Computed values

[DFT-PBEsol] CuRh2Zr in #123: lowest zone-centre optic mode frequency (negative when imaginary) = 145.7 cm⁻¹
[DFT-PBEsol] Mg2ScNbO6 in Fm-3m: lowest zone-centre optic mode frequency (negative when imaginary) = -306.5 cm⁻¹, birefringence Δn (ne − no) = 0.000
[DFT (r2SCAN)] ordered MgHf0.5Zr1.5In3 in #107, at 1.5 GPa: lowest zone-centre optic mode frequency (negative when imaginary) = 51.15 cm⁻¹
[DFT (r2SCAN)] Ag2O in Fm-3m: lowest zone-centre optic mode frequency (negative when imaginary) = -125.6 cm⁻¹
[DFT-PBEsol] Pt2CuSi in #12: lowest zone-centre optic mode frequency (negative when imaginary) = 18.10 cm⁻¹, λe-ph = 0.347, electron mean free path λ (300 K) = 9.578 nm
[SevenNet-0 (machine-learned potential)] TiPdGe in P-62m, +2.4% biaxial strain in the (0001) plane: lowest zone-centre optic mode frequency (negative when imaginary) = 57.66 cm⁻¹
[HSE03+SOC] CuSr2LiO4 in #123: lowest zone-centre optic mode frequency (negative when imaginary) = 105.9 cm⁻¹
[DFT-PBEsol] FeCr3 in #166: lowest zone-centre optic mode frequency (negative when imaginary) = 142.9 cm⁻¹
[DFT (r2SCAN)] FrBiN2 in Fd-3m: lowest zone-centre optic mode frequency (negative when imaginary) = -243.6 cm⁻¹
[DFT (r2SCAN)] WV3 in #225: lowest zone-centre optic mode frequency (negative when imaginary) = 203.6 cm⁻¹, λe-ph = 0.861, electron mean free path λ (300 K) = 3.379 nm
[SevenNet-l3i5 (machine-learned potential)] ordered CrIn0.5Ga0.5O4 in #44, on the lattice of Mo2InGaO8: lowest zone-centre optic mode frequency (negative when imaginary) = -178.3 cm⁻¹
[DFT-PBEsol] YAlO3 in R-3c, -1.2% biaxial strain in the (0001) plane: lowest zone-centre optic mode frequency (negative when imaginary) = -54.41 cm⁻¹
[PET-OMAD-S+D3(BJ) (machine-learned potential)] LaBr2I in #166: lowest zone-centre optic mode frequency (negative when imaginary) = 47.14 cm⁻¹
[rVV10] LaBiO2I2 in P4mm: lowest zone-centre optic mode frequency (negative when imaginary) = 34.14 cm⁻¹
[hybrid DFT (HSE06)] Ca2SrSi in #123: lowest zone-centre optic mode frequency (negative when imaginary) = 58.19 cm⁻¹
[rigid-ion Morse (force field)] rutile SnO2, +3.6% shear strain between [001] and [110]: lowest zone-centre optic mode frequency (negative when imaginary) = 170.1 cm⁻¹